{"compound": "NbNiGe", "space_group": "P6̄2m", "method": "optB86b-vdW", "unit-cell volume (9 atoms) [Å³]": 129.8, "volume per atom [Å³]": 14.42}
{"compound": "Hg₃PbF₈", "space_group": "Pm3̄m", "method": "DFT-PBEsol", "unit-cell volume (Z = 1) [Å³]": 178.0}
{"compound": "MgIn2N2", "space_group": "R-3m", "method": "DFT-r2SCAN", "unit-cell volume (hexagonal axes, 15 atoms) [Å³]": 218.4}
{"compound": "MgZn₂CdTeSSe₂", "space_group": "Pm", "method": "PET-MAD-S 1.6+D3(BJ) (machine-learned potential)", "unit-cell volume (8 atoms) [Å³]": 201.7, "volume per atom [Å³]": 25.21}
{"compound": "RbInBr2", "space_group": "P4/nmm", "method": "r2SCAN+rVV10", "unit-cell volume [Å³]": 293.4, "number of atoms in the cell": 8, "volume per atom [Å³]": 36.68}
{"compound": "MgZnSi", "space_group": "P-62m", "method": "DFT-PBEsol", "unit-cell volume [Å³]": 147.7, "number of formula units Z": 3, "volume per atom [Å³]": 16.41}
{"compound": "Cu₂Si₂As₃P", "space_group": "Cmm2", "method": "DFT-r2SCAN", "unit-cell volume [Å³]": 310.9, "number of atoms in the cell": 16}
{"compound": "ScHBrI", "space_group": "R3m", "method": "r2SCAN+D3(BJ)", "unit-cell volume (hexagonal axes) [Å³]": 257.7, "number of atoms in the cell": 12}
{"compound": "Ba₂Ag₄InPb₃", "space_group": "P4̄m2", "method": "vdW-DF-cx", "unit-cell volume [Å³]": 271.9, "number of formula units Z": 1}
{"compound": "Ga₃AlAsSb₃", "space_group": "Cm", "method": "MACE-MPA-0 (machine-learned potential)", "unit-cell volume [Å³]": 451.5, "number of formula units Z": 2}
{"compound": "AuIn₃Bi", "space_group": "P4/nmm", "method": "DFT-r2SCAN", "unit-cell volume (Z = 2) [Å³]": 270.1, "volume per atom [Å³]": 27.01}
{"compound": "AgTe", "space_group": "Pnma", "method": "revPBE+D3", "unit-cell volume [Å³]": 760.3, "number of formula units Z": 16}
{"compound": "Ca2Ga2O2Se3", "space_group": "Pnma", "method": "DFT-r2SCAN", "unit-cell volume [Å³]": 862.9, "number of formula units Z": 4, "volume per atom [Å³]": 23.97}
{"compound": "Th2As2Se", "space_group": "P-3m1", "method": "SevenNet-0 (machine-learned potential)", "unit-cell volume (Z = 1) [Å³]": 138.1}
{"compound": "Pb4SnSe5", "space_group": "I4/mmm", "method": "DFT-PBEsol", "unit-cell volume (Z = 2) [Å³]": 559.9, "volume per atom [Å³]": 27.99}
{"compound": "MgNiFeRuO₆", "space_group": "R3", "method": "DFT-HSE06", "unit-cell volume (hexagonal axes) [Å³]": 306.0, "number of formula units Z": 3}
{"compound": "MgTiSe₃", "space_group": "R3̄", "method": "DFT-PBEsol", "unit-cell volume (hexagonal axes) [Å³]": 649.8, "number of formula units Z": 6}
{"compound": "Co₅As", "space_group": "Cmmm", "method": "DFT-r2SCAN", "remark": "doubtful: it relaxed to a cell whose proportions differ from the given one's by over 8%", "unit-cell volume [Å³]": 137.4, "number of formula units Z": 2}
{"compound": "HfSiC₂", "space_group": "P6₃mc", "method": "DFT-PBEsol", "unit-cell volume [Å³]": 104.2, "number of formula units Z": 2}
{"compound": "CN", "space_group": "Pnnm", "method": "DFT-PBEsol", "unit-cell volume [Å³]": 49.01, "number of atoms in the cell": 8}
{"compound": "NiAgCu3", "space_group": "Imm2", "method": "DFT-r2SCAN", "unit-cell volume [Å³]": 124.1, "number of atoms in the cell": 10}
{"compound": "ThSnSe", "space_group": "P4/nmm", "method": "DFT-r2SCAN", "unit-cell volume [Å³]": 160.0, "number of atoms in the cell": 6, "volume per atom [Å³]": 26.67}
{"compound": "ordered Sn₀.₂₅Ge₀.₃₇₅Si₀.₃₇₅", "space_group": "Amm2", "method": "DFT-PBEsol", "unit-cell volume (16 atoms) [Å³]": 390.3}
{"compound": "monoclinic hafnium oxide", "method": "MACE-MPA-0 (machine-learned potential)", "unit-cell volume [Å³]": 141.0, "number of atoms in the cell": 12}
{"compound": "FeSb₃O₆", "space_group": "P2₁/c", "method": "r2SCAN+U+rVV10", "unit-cell volume [Å³]": 1190, "number of formula units Z": 8, "volume per atom [Å³]": 14.87}
{"compound": "Hg2MgSTe2", "space_group": "Imm2", "method": "MACE-MPA-0 (machine-learned potential)", "unit-cell volume [Å³]": 392.0, "number of formula units Z": 2, "volume per atom [Å³]": 32.67}
{"compound": "NiPd2O3", "space_group": "Cccm", "method": "r2SCAN+U", "unit-cell volume [Å³]": 287.3, "number of formula units Z": 4}
{"compound": "KBiTe2", "space_group": "R-3m", "method": "PW91", "unit-cell volume (hexagonal axes) [Å³]": 454.1, "number of formula units Z": 3}
{"compound": "K₃Ru₂OBr₁₀", "space_group": "I4/mmm", "method": "DFT-PBE", "unit-cell volume [Å³]": 1016, "number of atoms in the cell": 32, "volume per atom [Å³]": 31.76}
{"compound": "SbTaBi₂I₂", "space_group": "P6̄m2", "method": "PBE+D3(BJ)", "unit-cell volume [Å³]": 170.6, "number of formula units Z": 1}
{"compound": "Pb₄H₆Cl₁₀Si₄", "space_group": "P1̄", "method": "HSE06+D3", "unit-cell volume [Å³]": 667.8, "number of formula units Z": 1, "volume per atom [Å³]": 27.82}
{"compound": "half-Heusler LiCdP", "space_group": "F-43m", "method": "PET-OMat-S+D3(BJ) (machine-learned potential)", "unit-cell volume [Å³]": 218.8, "number of atoms in the cell": 12}